Computed values

| compound | space group | functional | unit-cell volume [Å³] | number of formula units Z |
|---|---|---|---|---|
| Ca3HfTi2O9 | P-3m1 | DFT-PBEsol | 181.7 | 1 |